Simulation summary

According to r2SCAN+U, Mn2TiReO6 (#146) has a cell volume V (hexagonal axes, Z = 3) of 335.1 Å³.

At the MACE-MPA-0+D3(BJ) (machine-learned potential) level, HfTiO4 (P21/c) shows a cell volume V of 137.7 Å³, a number of atoms in the cell of 12 and a volume per atom of 11.47 Å³.

At the DFT (PBEsol) level, AuCuAl4 (#66) shows a cell volume V (Z = 4) of 379.9 Å³.

At the GFN1-xTB (tight binding) level, GaAlAs2 (#8) shows a cell volume V of 365.0 Å³ and a number of formula units Z of 4.

According to DFT (PBEsol), V4CrN5 (I4/m) has a cell volume V (20 atoms) of 169.1 Å³.

According to r2SCAN+rVV10, NaFe2IO6 (R3) has a cell volume V (hexagonal axes, 30 atoms) of 354.3 Å³.

According to SevenNet-0+D3(BJ) (machine-learned potential), MgSnO2 (Imma) has a cell volume V of 263.9 Å³ and a number of atoms in the cell of 16.

According to vdW-DF-C09, copper gallium oxide (#99) has a cell volume V of 45.29 Å³ and a number of atoms in the cell of 4.

At the r2SCAN+rVV10 level, Bi2OSe2 (Cmc21) shows a cell volume V (20 atoms) of 489.6 Å³ and a volume per atom of 24.48 Å³.

At the DFT (PBE) level, CeAsS (#129) shows a cell volume V of 131.6 Å³ and a number of formula units Z of 2.

At the DFT (PBE) level, cadmium antimonide (#61) shows a cell volume V (Z = 8) of 486.5 Å³ and a volume per atom of 30.40 Å³.

According to PET-MAD-S 1.6 (machine-learned potential), W7Ir (Pm-3) has a cell volume V (Z = 1) of 126.7 Å³.

According to r2SCAN meta-GGA, TiCuSi2 (P4/nmm) has a cell volume V (8 atoms) of 108.7 Å³.

At the CHGNet 0.3.0 (machine-learned potential) level, In3GaN4 (#156) shows a cell volume V (8 atoms) of 119.8 Å³.

At the DFT-LDA level, AuNbN2 (#166) shows a cell volume V (hexagonal axes) of 154.0 Å³, a number of formula units Z of 3 and a volume per atom of 12.83 Å³.

According to revTPSS, delta-yttrium sulfide has a cell volume V (30 atoms) of 714.9 Å³.